Calculated properties

## SnSe in P21/m
r2SCAN+rVV10 results
vibrational entropy (50 K): 18.8 J/(mol K)
vibrational entropy (100 K): 42.8 J/(mol K)
vibrational entropy (200 K): 73.8 J/(mol K)
vibrational entropy (298 K): 93.0 J/(mol K)
vibrational entropy (600 K): 127.4 J/(mol K)
vibrational entropy (1000 K): 152.8 J/(mol K)
experiment: SnSe (Pnma): standard entropy 86.2 J/(mol K) (298 K)

## beta-FeP$_4$
r²SCAN results
vibrational entropy (50 K): 1.5 J/(mol K)
vibrational entropy (100 K): 12.0 J/(mol K)
vibrational entropy (200 K): 49.0 J/(mol K)
vibrational entropy (298 K): 84.5 J/(mol K)
vibrational entropy (600 K): 161.5 J/(mol K)
vibrational entropy (1000 K): 222.5 J/(mol K)

## CuSc2O3(TeO3) in P21/c
PET-OMat, harmonic, at constant volume, on a structure that the potential relaxed and DFT didn't results
harmonic heat capacity at 298 K by a learned potential: 199 J/(mol K)

## cesium ytterbium sulfide CsYbS$_2$ in P6$_3$/mmc
r2SCAN+rVV10 results
vibrational entropy (50 K): 22.8 J/(mol K)
vibrational entropy (100 K): 59.2 J/(mol K)
vibrational entropy (200 K): 114.8 J/(mol K)
vibrational entropy (298 K): 151.6 J/(mol K)
vibrational entropy (600 K): 219.2 J/(mol K)
vibrational entropy (1000 K): 270.0 J/(mol K)

## ordered W$_{1.5}$Mo$_{0.5}$Si in Fmm2
PBEsol+DMFT results
electronic heat capacity coefficient γ: 4.578 mJ/(mol K²)

## LaSmRh4Si4 in Cmmm, +1% biaxial strain in the (010) plane
PBEsol+DMFT results
electronic heat capacity coefficient γ: 14.80 mJ/(mol K²)

## melt-quenched amorphous SnO$_2$-In$_2$O$_3$-HfO$_2$-ZnO (19.2 mol% HfO$_2$, 13 mol% In$_2$O$_3$ and 10.2 mol% ZnO, balance SnO$_2$)
r2SCAN+rVV10 results
remark: a learned potential made the glass
vibrational entropy at 300 K: 2.49 k_B per atom
zero-point energy: 66.0 meV/atom

## amorphous Zr54Cu28Al18
r²SCAN results
remark: a learned potential made the glass
vibrational entropy at 300 K: 4.21 k_B per atom
zero-point energy: 30.2 meV/atom

## alpha-RuI$_3$ in R$\bar{3}$
PBEsol+DMFT results
electronic heat capacity coefficient γ: 22.288 mJ/(mol K²)

## Zr-Ni-Al compound ZrNi$_2$Al$_5$ in I4/mmm
r²SCAN results
heat capacity at constant pressure at 300 K: 180.8 J/(mol K)
specific heat at 300 K: 0.527 J/(g K)
electrons part of heat capacity: 1.6 J/(mol K)

## Ti-Rh-Ir-Ga compound Ti$_3$Rh$_2$IrGa$_3$ in P$\bar{6}$2m
r²SCAN results
energy above hull: 109 meV/atom
cohesive energy: 5.24 eV/atom
states at Fermi level: 0.39 per eV per atom
unenhanced Sommerfeld coefficient: 8.19 mJ/(mol K²)
density: 9.28 g/cm³
formation energy with spin-orbit coupling: -0.730 eV/atom

## Zr-Pt-Cu compound ZrPt$_6$Cu$_5$ in Cmmm
r²SCAN results
energy above hull: 37 meV/atom
cohesive energy: 5.39 eV/atom
states at Fermi level: 0.36 per eV per atom
unenhanced Sommerfeld coefficient: 10.1 mJ/(mol K²)
density: 15.38 g/cm³
formation energy with spin-orbit coupling: -0.427 eV/atom

## barium iron tungsten oxide Ba$_3$Fe$_2$WO$_9$ in P$\bar{3}$m1
r2SCAN+U results
isochoric heat capacity (50 K): 57 J/(mol K)
isochoric heat capacity (100 K): 146 J/(mol K)
isochoric heat capacity (200 K): 253 J/(mol K)
isochoric heat capacity (298 K): 304 J/(mol K)
isochoric heat capacity (600 K): 354 J/(mol K)
isochoric heat capacity (1000 K): 366 J/(mol K)

## Ba-Ni compound BaNi$_2$ in P2$_1$/m
r2SCAN+rVV10, quasi-harmonic to first order, at constant pressure, with the electrons' part, if any results
heat capacity at constant pressure at 300 K by r2SCAN: 73.5 J/(mol K)

## sodium erbium oxide NaErO$_2$ in C2/c
r²SCAN results
isochoric heat capacity (50 K): 13.6 J/(mol K)
isochoric heat capacity (100 K): 38.0 J/(mol K)
isochoric heat capacity (200 K): 70.0 J/(mol K)
isochoric heat capacity (298 K): 83.6 J/(mol K)
isochoric heat capacity (600 K): 95.2 J/(mol K)
isochoric heat capacity (1000 K): 98.0 J/(mol K)

## PtBaGeO$_6$ in P312
r²SCAN results
vibrational entropy (50 K): 19.8 J/(mol K)
vibrational entropy (100 K): 57.6 J/(mol K)
vibrational entropy (200 K): 130.5 J/(mol K)
vibrational entropy (298 K): 191.7 J/(mol K)
vibrational entropy (600 K): 326.7 J/(mol K)
vibrational entropy (1000 K): 435.6 J/(mol K)